Simulation summary

With r²SCAN, we obtain for Sm2O3 [C2/m] an electron density of states mass of 1.3 m_e, an effective density of conduction states at 300 K of 3.6e+19 per cm³, a distance to the next conduction band of 0.69 eV, a hole mass of 4.6 m_e, a hole density of states mass of 9.5 m_e and an effective density of valence states at 300 K of 7.3e+20 per cm³.
Calculations on Pt with S in solid solution (850 K) with r²SCAN yield a free energy of segregation to grain boundaries of -1.132 eV, a segregation energy at the deepest site of -1.737 eV and a volume added per dissolved atom of 2.846 Å³.